According to rVV10, C2H12Ga2N2 (space group P21/c, #14) (sheared by +0.75% between the [001] and [010] axes) has a CBM effective mass of 1.00 m_e.
According to r²SCAN, NaLi2AlF6 (space group R3, #146) has a CBM effective mass of 0.64 m_e.
According to r²SCAN, Cu2HgSiTe3S (space group Pc, #7) has a CBM effective mass of 0.11 m_e.
According to r²SCAN, KCoCdH6 (space group P312, #149) has a CBM effective mass of 1.30 m_e.
At the r2SCAN+rVV10 level, Pb4AtBr7 (space group P3m1, #156) shows a CBM effective mass of 0.53 m_e.
According to GGA-PBEsol, CsClF2 (space group R-3m, #166) has a CBM effective mass of 1.42 m_e.
According to rVV10, a 2D form of AcFBrI (space group R3m, #160) (1 monolayer) has a CBM effective mass of 0.53 m_e.
According to r²SCAN, CaCuRhF6 (space group P42nm, #102) has a CBM effective mass of 3.70 m_e.
According to r2SCAN+rVV10, Cs2ZrI4Cl2 (space group C2/m) has a CBM effective mass of 2.10 m_e.
At the GGA-PBEsol level, BeZn3Cd6S2Te8 (space group P1, #1) shows a CBM effective mass of 0.09 m_e.